Gd(SeO3)Cl in Pnma, at 300 K
functional: r²SCAN
median speed of heat-carrying phonons along the lowest-κ direction: 1.5 km/s
median τph (heat carriers, lowest-κ direction): 8.0 ps

alpha-nickel molybdate
functional: PBEsol+U
clamped-ion dielectric permittivity ε(∞): 4.78
ionic dielectric constant: 5.42
n: 2.19
Δn: 0.117
optical reflectivity at photon energies below Eg: 0.139
high-frequency polarizability α∞: 9.82 Å³ per formula unit

ZrI2Br in Cmcm, no. 63
functional: HSE06
max abs(m) in Zr atomic spheres: 0.24 μ_B

GaGe2Sb in I-42d, no. 122
functional: r2SCAN+rVV10
density of states at the Fermi level with spin-orbit coupling: 0.002 per eV per atom

Ru4AlSi3 in P4/mmm, no. 123
functional: r²SCAN
density ρ: 8.59 g/cc
signed distance to the hull of all other phases (positive above): 7 meV atom⁻¹
cohesive energy: 6.07 eV per atom
DOS(EF): 0.16 per eV per atom

Ba8ZrTi7O24 in I4mm, (110) surface, ending in half a plane of O over Ba4Ti4O4, from the bulk band edges
functional: HSE06
E_vac − E_CBM: 2.61 eV

HfTi3C2Se2 in P3m1
functional: r²SCAN
bulk modulus: 168 GPa

Zn2Ta2O7 in C2/m
functional: r²SCAN
remark: has imaginary modes; without LO-TO splitting
maximum zone-center phonon frequency (no LO-TO splitting): 941 cm^-1

nickel rhodite (NiRh2O4) in I4_1md, no. 109
functional: r2SCAN+U
closest Ni–O contact distance: 1.97 angstrom
closest Rh–O contact distance: 2.04 angstrom

ZnGeAsP in I212121, electrons
functional: r2SCAN with spin–orbit coupling
Seebeck coefficient S at T = 900 K and doping concentration 1e+18 cm⁻³: -665 uV/K
Seebeck coefficient S at T = 900 K and doping concentration 1e+19 cm⁻³: -474 uV/K
Seebeck coefficient S at T = 900 K and doping concentration 1e+20 cm⁻³: -285 uV/K
Seebeck coefficient S at T = 900 K and doping concentration 1e+21 cm⁻³: -128 uV/K

Mg3N2 in R-3c
functional: r²SCAN
average Bader volume per Mg atom: 5.4 Å3
average Bader volume per N atom: 21.8 Å3

BaAg2SnAs in I4mm
functional: r2SCAN+rVV10
heat of formation: -0.53 eV per atom